Computed values

Q: What does DFT-r2SCAN give for TiAu3Zn2 (space group P4/mmm)?
A: The resistivity times mean free path along worst axis is 14.4 ×10⁻¹⁶ Ω m².

Q: What does DFT-r2SCAN give for LaPd9In2 (space group P4/mmm)?
A: The resistivity times mean free path along worst axis is 24.5 ×10⁻¹⁶ Ω m².

Q: What does DFT-r2SCAN give for Pd2CuAg2 (space group C2/c)?
A: The resistivity times mean free path along worst axis is 13.1 ×10⁻¹⁶ Ω m².

Q: What does DFT-r2SCAN give for TaVSn (space group Cmcm)?
A: The resistivity times mean free path along worst axis is 34.4 ×10⁻¹⁶ Ω m².

Q: What does DFT-r2SCAN give for Ca6Au5Sb (space group Immm)?
A: The resistivity times mean free path along worst axis is 28.8 ×10⁻¹⁶ Ω m².

Q: What does r2SCAN+rVV10 give for Sc2BiSb (space group P63/mmc)?
A: The resistivity times mean free path along worst axis is 63.7 ×10⁻¹⁶ Ω m².

Q: What does DFT-r2SCAN give for Ca6Au3Zn (space group P21/m)?
A: The resistivity times mean free path along worst axis is 41.4 ×10⁻¹⁶ Ω m².

Task: estimate the DFT-r2SCAN result for W2Mo (space group I4/mmm).
Answer: resistivity times mean free path along worst axis 8.40 ×10⁻¹⁶ Ω m²